Calculated properties

## AuBiSeS (space group R3m)
r²SCAN and r²SCAN+rVV10 results
highest polar longitudinal frequency: 383 cm-1

## CrInSr<sub>3</sub>O<sub>6</sub> (space group R-3c)
r²SCAN+U and HSE06 results
highest polar longitudinal frequency: 605 cm-1

## In<sub>3</sub>AgSe<sub>5</sub> (space group P1)
r²SCAN and r²SCAN+rVV10 results
highest polar longitudinal frequency: 243 cm-1

## SnMnZnF<sub>6</sub> (space group P-31c)
r²SCAN+U and HSE06 results
highest polar longitudinal frequency: 451 cm-1